La3Rh2Pt2Ge4 (space group Immm); DFT (r2SCAN); average volume of lanthanum atoms by Bader partitioning 21.2 Å3; average volume of rhodium atoms by Bader partitioning 19.3 Å3; average volume of platinum atoms by Bader partitioning 26.1 Å3; average volume of germanium atoms by Bader partitioning 18.7 Å3
CoNiSb6 (space group C2/m); DFT (r2SCAN); average volume of cobalt atoms by Bader partitioning 13.7 Å3; average volume of nickel atoms by Bader partitioning 14.1 Å3; average volume of antimony atoms by Bader partitioning 26.8 Å3
TlCdHfF7 (space group Cmcm); DFT (r2SCAN); average volume of thallium atoms by Bader partitioning 30.9 Å3; average volume of cadmium atoms by Bader partitioning 13.6 Å3; average volume of hafnium atoms by Bader partitioning 9.4 Å3; average volume of fluorine atoms by Bader partitioning 14.9 Å3
PdRhF6 (space group P2_1/c); DFT (r2SCAN); average volume of palladium atoms by Bader partitioning 12.8 Å3; average volume of rhodium atoms by Bader partitioning 11.3 Å3; average volume of fluorine atoms by Bader partitioning 12.7 Å3
BaGaAl (space group P4/nmm); DFT (r2SCAN); average volume of barium atoms by Bader partitioning 32.2 Å3; average volume of gallium atoms by Bader partitioning 34.0 Å3; average volume of aluminum atoms by Bader partitioning 17.5 Å3
EuIrSn2 (space group Cmcm); DFT (r2SCAN); average volume of europium atoms by Bader partitioning 20.0 Å3; average volume of iridium atoms by Bader partitioning 25.2 Å3; average volume of tin atoms by Bader partitioning 23.7 Å3
CaMg2Au4 (space group I4/mmm); DFT (r2SCAN); average volume of calcium atoms by Bader partitioning 13.3 Å3; average volume of magnesium atoms by Bader partitioning 6.0 Å3; average volume of gold atoms by Bader partitioning 27.9 Å3
RbKAgBr3 (space group P2_1/m); r2SCAN+rVV10; average volume of rubidium atoms by Bader partitioning 28.5 Å3; average volume of potassium atoms by Bader partitioning 21.2 Å3; average volume of silver atoms by Bader partitioning 22.5 Å3; average volume of bromine atoms by Bader partitioning 42.2 Å3
K3CdCl5 (space group I4/mcm); r2SCAN+rVV10; average volume of potassium atoms by Bader partitioning 21.1 Å3; average volume of cadmium atoms by Bader partitioning 18.8 Å3; average volume of chlorine atoms by Bader partitioning 33.7 Å3
Y6In2Ga (space group P-62m); DFT (r2SCAN); average volume of yttrium atoms by Bader partitioning 21.4 Å3; average volume of indium atoms by Bader partitioning 45.3 Å3; average volume of gallium atoms by Bader partitioning 39.2 Å3
Th7Ni3 (space group P6_3mc); DFT (r2SCAN); average volume of thorium atoms by Bader partitioning 28.0 Å3; average volume of nickel atoms by Bader partitioning 21.1 Å3
Sr2Fe2O5 (space group Pbcm); r2SCAN+U; average volume of strontium atoms by Bader partitioning 16.1 Å3; average volume of iron atoms by Bader partitioning 9.1 Å3; average volume of oxygen atoms by Bader partitioning 14.4 Å3
La2Pt4ZnGe3 (space group P-4m2); DFT (r2SCAN); average volume of lanthanum atoms by Bader partitioning 21.0 Å3; average volume of platinum atoms by Bader partitioning 23.0 Å3; average volume of zinc atoms by Bader partitioning 13.0 Å3; average volume of germanium atoms by Bader partitioning 15.6 Å3
NaAgCO3 (space group C2/c); DFT (r2SCAN); average volume of sodium atoms by Bader partitioning 8.8 Å3; average volume of silver atoms by Bader partitioning 18.2 Å3; average volume of carbon atoms by Bader partitioning 3.0 Å3; average volume of oxygen atoms by Bader partitioning 15.5 Å3
Gd2Si4CN6 (space group P2_1/c); DFT (r2SCAN); average volume of gadolinium atoms by Bader partitioning 15.3 Å3; average volume of silicon atoms by Bader partitioning 3.5 Å3; average volume of carbon atoms by Bader partitioning 17.4 Å3; average volume of nitrogen atoms by Bader partitioning 15.3 Å3
Cu3Al (space group Pnma); DFT (r2SCAN); average volume of copper atoms by Bader partitioning 13.6 Å3; average volume of aluminum atoms by Bader partitioning 7.7 Å3
NaPuO(PO4) (space group C2/c); r2SCAN+U; average volume of sodium atoms by Bader partitioning 9.7 Å3; average volume of plutonium atoms by Bader partitioning 16.5 Å3; average volume of phosphorus atoms by Bader partitioning 2.9 Å3; average volume of oxygen atoms by Bader partitioning 17.4 Å3
LaAlF6 (space group R-3m); DFT (r2SCAN); average volume of lanthanum atoms by Bader partitioning 17.2 Å3; average volume of aluminum atoms by Bader partitioning 3.0 Å3; average volume of fluorine atoms by Bader partitioning 12.0 Å3
Mn2HfF8 (space group C2/m); r2SCAN+U; average volume of manganese atoms by Bader partitioning 10.3 Å3; average volume of hafnium atoms by Bader partitioning 9.7 Å3; average volume of fluorine atoms by Bader partitioning 14.2 Å3
La2YAs3 (space group I4/mmm); r2SCAN+rVV10; average volume of lanthanum atoms by Bader partitioning 22.3 Å3; average volume of yttrium atoms by Bader partitioning 16.8 Å3; average volume of arsenic atoms by Bader partitioning 35.3 Å3
Mg2(OH)3Cl (space group Pnma); DFT (r2SCAN); average volume of magnesium atoms by Bader partitioning 4.9 Å3; average volume of oxygen atoms by Bader partitioning 17.0 Å3; average volume of hydrogen atoms by Bader partitioning 2.6 Å3; average volume of chlorine atoms by Bader partitioning 29.9 Å3
SrPdPtSn2 (space group I-4m2); DFT (r2SCAN); average volume of strontium atoms by Bader partitioning 20.0 Å3; average volume of palladium atoms by Bader partitioning 23.2 Å3; average volume of platinum atoms by Bader partitioning 27.2 Å3; average volume of tin atoms by Bader partitioning 24.5 Å3
Li4Be3(PO4)3Cl (space group P-43n); DFT (r2SCAN); average volume of lithium atoms by Bader partitioning 3.3 Å3; average volume of beryllium atoms by Bader partitioning 1.3 Å3; average volume of phosphorus atoms by Bader partitioning 2.7 Å3; average volume of oxygen atoms by Bader partitioning 16.0 Å3; average volume of chlorine atoms by Bader partitioning 39.7 Å3
Rh3Pb2Se2 (space group R-3m); DFT (r2SCAN); average volume of rhodium atoms by Bader partitioning 17.2 Å3; average volume of lead atoms by Bader partitioning 21.9 Å3; average volume of selenium atoms by Bader partitioning 22.5 Å3
SrSi(AsO4)2 (space group C2/m); DFT (r2SCAN); average volume of strontium atoms by Bader partitioning 17.6 Å3; average volume of silicon atoms by Bader partitioning 2.5 Å3; average volume of arsenic atoms by Bader partitioning 7.5 Å3; average volume of oxygen atoms by Bader partitioning 14.3 Å3
Ta3Te2Se4 (space group P-6m2); r2SCAN+rVV10; average volume of tantalum atoms by Bader partitioning 14.7 Å3; average volume of tellurium atoms by Bader partitioning 31.1 Å3; average volume of selenium atoms by Bader partitioning 28.9 Å3
GeS (space group Imm2); r2SCAN+rVV10; average volume of germanium atoms by Bader partitioning 21.3 Å3; average volume of sulfur atoms by Bader partitioning 26.5 Å3
SrMg5Ni2 (space group Immm); DFT (r2SCAN); average volume of strontium atoms by Bader partitioning 21.9 Å3; average volume of magnesium atoms by Bader partitioning 11.4 Å3; average volume of nickel atoms by Bader partitioning 47.3 Å3
Na3Rh3TiS8 (space group R-3m); DFT (r2SCAN); average volume of sodium atoms by Bader partitioning 9.3 Å3; average volume of rhodium atoms by Bader partitioning 14.0 Å3; average volume of titanium atoms by Bader partitioning 8.9 Å3; average volume of sulfur atoms by Bader partitioning 25.4 Å3
alpha-Dy2S3; DFT (r2SCAN); average volume of dysprosium atoms by Bader partitioning 15.3 Å3; average volume of sulfur atoms by Bader partitioning 25.5 Å3
Sc4Ga2S (space group C2/m); DFT (r2SCAN); average volume of scandium atoms by Bader partitioning 13.3 Å3; average volume of gallium atoms by Bader partitioning 30.5 Å3; average volume of sulfur atoms by Bader partitioning 25.2 Å3
WNi2 (space group Immm); DFT (r2SCAN); average volume of tungsten atoms by Bader partitioning 13.9 Å3; average volume of nickel atoms by Bader partitioning 11.2 Å3